Calculated properties

* Ti3Ni4Sb4 (I-42m): DFT-PBE volume of the conventional unit cell 410.7 Å³, number of atoms in the cell 22
* Sr₃RuO₆ (R-3): r2SCAN+U unit cell volume (hexagonal axes, Z = 6) 947.4 Å³
* rock-salt AgCl: DFT-PBE unit cell volume (Z = 4) 177.6 Å³
* Ag2Au2AsP3O8 (Pm): rev-vdW-DF2 volume of the unit cell (Z = 1) 249.1 Å³
* SrPd2Sb2 (P4/nmm): DFT-r2SCAN unit-cell volume 234.6 Å³, number of formula units Z 2
* Nb₃MoN₄ (Pm-3m): MACE-MPA-0 (machine-learned potential) cell volume V (Z = 1) 87.66 Å³
* MgCdPb2N4 (I-4): SevenNet-l3i5 (machine-learned potential) unit-cell volume 265.4 Å³, number of formula units Z 2
* MgNiCo3O8 (R3m): r2SCAN+U cell volume (hexagonal axes) 395.9 Å³, number of atoms in the cell 39
* NaTmO₂ (I4₁/amd): SevenNet-0 (machine-learned potential) unit cell volume (Z = 4) 212.8 Å³
* TaNb₅N₆ (P-62m): DFT-PBEsol volume of the conventional unit cell (Z = 1) 125.2 Å³
* Ti₄Ag (I4/mmm): DFT-r2SCAN unit-cell volume 171.9 Å³, number of atoms in the cell 10
* Sr₃AuIn (C2/m): DFT-r2SCAN unit cell volume 736.0 Å³, number of formula units Z 4, volume per atom 36.80 Å³
* AsP₁₄S₂ (Pc): r2SCAN+rVV10 unit cell volume (68 atoms) 1459 Å³
* Fe₁₄CoGe (Cmmm): DFT-r2SCAN unit cell volume (32 atoms) 377.3 Å³, volume per atom 11.79 Å³
* W₃Ag (Pm-3m): DFT-PBEsol unit cell volume (4 atoms) 62.53 Å³
* PbSi₅C₆ (Cm): DFT-PBEsol conventional cell volume 273.9 Å³, number of atoms in the cell 24, volume per atom 11.41 Å³
* TlScZrS4 (C2/c): r2SCAN+rVV10 conventional cell volume 665.6 Å³, number of atoms in the cell 28
* HfGeTiO₆ (Imm2): MACE-MPA-0 (machine-learned potential) unit cell volume 177.0 Å³, number of formula units Z 2
* Pt₇ZnGa₄ (P4mm): DFT-r2SCAN cell volume V (12 atoms) 176.8 Å³
* SnO₂ (P6₂22): DFT-PBEsol cell volume V 203.5 Å³, number of formula units Z 3
* Ir₂Co₈NiRu (C2): DFT-PBEsol conventional cell volume (24 atoms) 271.2 Å³
* Ru₈CuAl₇ (I4/mmm): DFT-PBEsol unit-cell volume 418.9 Å³, number of atoms in the cell 32
* Li₂NiCr₃O₈ (R-3m): PBE+U unit cell volume (hexagonal axes, 42 atoms) 433.4 Å³
* Nb₅Ge (P-62m): MACE-MPA-0 (machine-learned potential) volume of the unit cell (6 atoms) 107.0 Å³